La3BiTe3 in R-3, #148 by HSE06 + spin-orbit coupling -> a-axis electrical conductivity per relaxation time σ/τ of the undoped material at 300 K 0.00015 ×10¹⁸ per Ω m s, a-axis electrical conductivity per relaxation time σ/τ of the undoped material at 600 K 0.048 ×10¹⁸ per Ω m s, a-axis electrical conductivity per relaxation time σ/τ of the undoped material at 900 K 0.40 ×10¹⁸ per Ω m s, intrinsic c-axis conductivity per unit relaxation time (σc/τ) at T = 300 K 9.3e-05 ×10¹⁸ per Ω m s, intrinsic c-axis conductivity per unit relaxation time (σc/τ) at T = 600 K 0.033 ×10¹⁸ per Ω m s, intrinsic c-axis conductivity per unit relaxation time (σc/τ) at T = 900 K 0.30 ×10¹⁸ per Ω m s
CrNbO4 in C2/m, #12, temperature: 300 by HSE06 (remark: without scattering by spins) -> largest eigenvalue of the κl tensor at 300 K (HSE06 + BTE) 21.23 W/m·K, isotopically pure mean κL at 300 K (HSE06, BTE) 16.10 W/m·K, BTE-calculated a-axis lattice thermal conductivity κL at T = 300 K at the HSE06 level 13.42 W/m·K, lattice thermal conductivity along the b axis at 300 K from the Boltzmann transport equation with HSE06 21.23 W/m·K, phonon thermal conductivity along c at 300 K from Boltzmann transport calculations with the HSE06 hybrid functional 13.30 W/m·K
SrMg2PAs in I4mm, #107 by PBEsol -> G_VRH 12.19 GPa, E_Hill 33.64 GPa, second-order elastic constant C11 112.6 GPa, second-order elastic constant C12 13.83 GPa, second-order elastic constant C13 23.05 GPa
MgHg2Zn3Te6 in Pmm2, #25 by SCAN+rVV10 -> computed smallest valence-to-conduction band gap at the same k-point 0.583 eV
Sr4GaON3 in Pbca by r²SCAN -> electron DOS mass mde 0.31 m_0, effective conduction band density of states (300 K) 4.3e+18 cm^-3, energy offset of the second conduction band from the first 0.23 eV, hole effective mass mh* 1.0 m_0, valence band DOS mass 2.5 m_0, effective DOS Nv (T = 300 K) 1e+20 cm^-3
FrVMo2O8 in P-3m1, #164 by r2SCAN+U shifted to the HSE06 gap -> refractive index extrapolated to infinite wavelength 1.88, clamped-ion dielectric permittivity ε(∞) 3.55, refractive index n (λ = 589 nm) 1.95, Δn (long-wavelength limit) 0.019, birefringence (λ = 589 nm) 0.039, direct absorption edge (α = 1 μm⁻¹) 2.87 eV
Ti4Rh2Zn3 in C2/m, #12 by r²SCAN -> 3d orbital population per Ti atom (occupied states) 3.0, centre of gravity of the occupied Ti 3d states with respect to the Fermi energy -1.77 eV, 4d orbital population per Rh atom (occupied states) 8.4, centre of gravity of the occupied Rh 4d states with respect to the Fermi energy -3.26 eV, 3d orbital population per Zn atom (occupied states) 9.9, centre of gravity of the occupied Zn 3d states with respect to the Fermi energy -7.34 eV
Mg4Rh7P6 in Im-3m, #229 by r²SCAN -> enthalpy of formation -0.84 eV/atom